Calculated properties

Sr$_{5}$Ta$_{4}$O$_{15}$ (space group P-3m1); r2SCAN; density: 7.27 g/cm³; energy above competing phases: 14 meV/atom; cohesive energy: 6.79 eV/atom
NpBr3 (space group Cmcm); r2SCAN+rVV10 shifted to the HSE06 gap; onset of direct absorption at 1 per μm: 3.07 eV; theoretical onset above band gap: 0.06 eV; onset of direct absorption at 10 per μm: 3.13 eV; direct absorption at 589 nm: 0.00 per μm; efficiency of an ideal solar cell 0.5 μm thick by direct absorption: 3.7 %